First-principles data

According to r2SCAN+rVV10 with HSE06 band edges, InSe monolayer in contact with Cu (111) (remark: this method failed a lab check: a barrier's change between two contacts, against spectra) has an n-type Schottky barrier height of 0.264 eV and a p-type Schottky barrier height of 2.148 eV.

At the DFT (LDA) level, C$_{5}$H$_{11}$NO$_{2}$ (P2$_{1}$/c) shows an electron effective mass m* of 2.57 m₀.

At the hybrid DFT (HSE06) level, Zn replacing Ga complexed with C replacing N (Zn$_{\mathrm{Ga}}$–C$_{\mathrm{N}}$) in gallium(III) nitride (remark: the host may rearrange around C_N(+3)) shows a pair binding energy (energy cost of separating the pair) for C$_{\mathrm{N}}^{•••}$ + Zn$_{\mathrm{Ga}}^{×}$ + h⁺ ⇌ (C$_{\mathrm{N}}$-Zn$_{\mathrm{Ga}}$)$^{••••}$ of 3.77 eV.

Experimentally, GeTe (R3m) has a cohesive energy of 589 kJ/mol (heats of formation). According to AFQMC, cubic germanium monotelluride has a cohesive energy E$_{c}$ of 3.110 eV atom⁻¹.

According to DFT (r2SCAN), the CsSbClF$_{3}$(101) surface (I$\bar{4}$2m) (terminated by a half-occupied layer of F over a half-occupied layer of F and F) has a mean tensile surface stress (τ$_{11}$ + τ$_{22}$)/2 of 0.0 N/m.

According to DFT (r2SCAN), CuCs$_{2}$F$_{6}$ (I4/mmm) has a Cs 5p PDOS per atom integrated over occupied states of 6.0, a band center ε_5p − E$_{VBM}$ of occupied Cs states of -4.62 eV, a Cu 3d PDOS per atom integrated over occupied states of 8.6, a band center ε_3d − E$_{VBM}$ of occupied Cu states of -4.33 eV, a F 2p PDOS per atom integrated over occupied states of 5.6 and a band center ε_2p − E$_{VBM}$ of occupied F states of -2.03 eV.

At the r2SCAN + SOC level, n-type carriers in ZnBaCl$_{4}$ (Pbcn) shows a Seebeck coefficient α for a doping density of 1e+18/cm³ at 900 K of -606 μV/K, a Seebeck coefficient α for a doping density of 1e+19/cm³ at 900 K of -410 μV/K, a Seebeck coefficient α for a doping density of 1e+20/cm³ at 900 K of -231 μV/K and a Seebeck coefficient α for a doping density of 1e+21/cm³ at 900 K of -100 μV/K.

At the DFT-PBEsol level, YRu2GeSi (I4mm) (+2% biaxial strain in the (001) plane) shows a lowest zone-center optical phonon frequency (negative if imaginary) of 124.9 cm⁻¹.